Simulation summary

| Formula | Space group | Theory | Result |
|---|---|---|---|
| LiLa3SiS7 | P63 | HSE06 | volume of the unit cell 535.7 Å³; number of atoms in the cell 24 |
| Rb3Hg4F12 | Im-3m | r2SCAN | volume of the unit cell (Z = 2) 715.2 Å³ |
| Sb4Se3TeS2 | Pm | LDA | volume of the unit cell 258.1 Å³; number of atoms in the cell 10 |
| ZnBe31O32 | P3m1 | r2SCAN | volume of the unit cell (64 atoms) 446.7 Å³; volume per atom 6.980 Å³ |